crystal & symmetry & case & functional & remark & result \\
\hline
K3Pb2USe6 & C2/m & - & r²SCAN+rVV10 & - & n-type DOS effective mass 9.0 m_0; 300 K effective density of conduction-band states N$_{C}$ 6.7e+20 per cm³; separation between the lowest conduction band and the next one of the same spin 0.00 eV; effective mass of a hole (m*$_{h}$) 1.1 m_0; valence-band density-of-states effective mass 2.8 m_0; effective density of states in the valence band at 300 K 1.2e+20 per cm³ \\
K$_{2}$LiAg$_{3}$V$_{2}$O$_{8}$ & P$\bar{4}$ & - & r2SCAN & doubtful: it relaxed to a cell whose proportions differ from the given one's by over 8% & hole effective mass m$_{h}$* harmonically averaged over directions 1.710 m_0; ΔH$_{mix}$ relative to KAg$_{2}$VO$_{4}$ (I$\bar{4}$2m) and KLi$_{2}$VO$_{4}$ (I$\bar{4}$2m) 2.219 meV per atom \\
NdPaC$_{2}$ (10$\bar{1}$4) surface & R$\bar{3}$m & - & RPBE & - & RPBE adsorption energy of N -1.06 eV \\
Cs$_{2}$ZnSnTe$_{4}$ & I$\bar{4}$2m & temperature: 300, mass of: Cs, mass: 204.4 & Boltzmann equation in r²SCAN+rVV10, with Cs's mass set to 204.4 & - & relative coherence contribution to the lattice thermal conductivity at 300 K (BTE, r2SCAN, one element's mass changed) 5.20 %; four-phonon contribution to the total scattering rate of heat-carrying phonons at 300 K with one element's mass modified (BTE, r2SCAN) 10.9 %; mean free path above which phonons carry half of the heat at 300 K (Boltzmann transport equation, r²SCAN, altered mass for one element) 12.9 nm; κ$_{L}$ along a at 300 K (BTE, r2SCAN, one element's mass modified) 0.69 W/(m·K); κ$_{L}$ along b at 300 K (r2SCAN, phonon BTE, modified mass for one element) 0.69 W/(m·K); lattice thermal conductivity along the c axis at 300 K (BTE, r2SCAN, one element's mass modified) 1.84 W/(m·K) \\
In$_{4}$GaSn$_{2}$ & R$\bar{3}$m & - & r2SCAN & - & Ga 4p orbital occupancy per atom 1.9; E$_{F}$-referenced center of mass of the occupied Ga 4p partial DOS -3.19 eV; Sn 5s orbital occupancy per atom 1.4; E$_{F}$-referenced center of mass of the occupied Sn 5s partial DOS -6.90 eV; Sn 5p orbital occupancy per atom 2.5; E$_{F}$-referenced center of mass of the occupied Sn 5p partial DOS -2.85 eV \\
CsScO2 & P4/nmm & - & r2SCAN & doubtful: two programs disagree under PBEsol & c-axis lattice thermal conductivity at 300 K 1.677 W/(m·K) \\
Ba$_{8}$AuGe$_{2}$ & C2/m & - & r2SCAN & - & V/N 42.6 Å3/atom \\
CaSn$_{4}$Te$_{5}$ & Immm & - & r²SCAN+SOC & - & E$_{g}$ (r2SCAN+SOC) 0.26 eV \\
KTl4I5 & Immm & - & r²SCAN+rVV10 & - & average phonon frequency of the K atoms 107 cm^-1; average phonon frequency of the Tl atoms 41 cm^-1; average phonon frequency of the I atoms 56 cm^-1 \\
Zr$_{3}$Se$_{2}$ & I4/mmm & - & r²SCAN+rVV10 & - & computed energy gap 0.00 eV \\
ZnSnTeO6 & P-31c & - & HSE06 & - & computed lowest direct bandgap 3.48 eV; computed E$_{g}$^SOC 3.33 eV; computed direct band gap with SOC 3.49 eV \\
Si$_{2}$(CN$_{2}$)N$_{2}$ & Aea2 & phosphorus incorporated on the silicon sublattice, equilibrated with the crystal's decomposition phases & r²SCAN with HSE06 band edges & - & charge-state +1 formation energy (E$_{F}$ at the VB maximum) -1.95 eV; charge-state 0 formation energy (E$_{F}$ at the VB maximum) 2.43 eV; charge-state -1 formation energy (E$_{F}$ at the VB maximum) 5.53 eV \\
Cu$_{2}$HgSiSeS$_{2}$Te & Cm & - & PET-OMAD-S (machine-learned potential) & - & G$_{Hill}$ 23.07 GPa; Hill-averaged Young's modulus 61.86 GPa; Poisson's ratio (Hill) 0.341; polycrystalline longitudinal sound velocity 3.981 km/s; polycrystalline transverse sound velocity 1.956 km/s; Debye temperature (elastic) 234.9 K \\
ordered WSe$_{1.5}$Te$_{0.5}$ & P3m1 & +3% biaxial strain parallel to (0001) & optB88-vdW & - & wavenumber of the lowest-lying optical phonon at the Brillouin zone centre (negative if imaginary) 17.86 cm^-1 \\
Ca2NiPt3Ge4 & P-4m2 & - & r2SCAN & - & density of states at the Fermi energy including spin-orbit interaction 0.45 per eV per atom \\
TlPbGaF$_{6}$ & P312 & - & r2SCAN & - & basal-plane hole effective mass 3.7 m_0; hole effective mass along the c axis 2.6 m_0 \\
MgZn$_{3}$W$_{4}$O$_{16}$ & P2 & - & r2SCAN & signs depend on the cell's orientation & piezoelectric coefficient d$_{34}$ -4.4 pC/N; piezoelectric coefficient d$_{36}$ -3.1 pC/N \\
AgAl7 & R-3m & Ga substituting for Al (site 1 of 4), 1 in 28 & SevenNet-l3i5 (machine-learned potential) & - & substitution energy 0.01 eV \\
glassy W$_{59}$Cu$_{29}$Al$_{12}$ & - & - & r2SCAN & a learned potential made the glass; some cells are partly ordered & harmonic lattice specific heat C$_{V}$ at 100 K 0.124 J/(g K); harmonic lattice specific heat C$_{V}$ at 150 K 0.154 J/(g K); harmonic lattice specific heat C$_{V}$ at 200 K 0.168 J/(g K); harmonic lattice specific heat C$_{V}$ at 250 K 0.176 J/(g K); harmonic lattice specific heat C$_{V}$ at 300 K 0.180 J/(g K); harmonic lattice specific heat C$_{V}$ at 400 K 0.185 J/(g K) \\
CaLaIr$_{4}$Si$_{4}$ & P4/mmm & - & r2SCAN & - & density of states at the Fermi energy 0.31 per eV per atom \\
MgP$_{4}$ & P4$_{1}$2$_{1}$2 & - & r2SCAN & - & VB1–VB2 splitting 0.00 eV \\
SrMg$_{2}$P$_{2}$ & P$\bar{3}$m1 & - & DD-r²SCANH with spin-orbit coupling & - & computed energy gap 2.48 eV \\
NaAlP$_{2}$S$_{6}$ (110) surface & Fdd2 & terminated by 2 S (out of 6 S) over 4 S (out of 6 S) and P & r2SCAN & - & specific surface energy 0.21 J/m^2 \\
Co$_{21}$Ge$_{2}$B$_{6}$ & Fm$\bar{3}$m & - & r2SCAN & - & shortest Co–B distance 2.05 Å; shortest Co–Ge distance 2.34 Å; minimum Co–Co interatomic distance 2.36 Å \\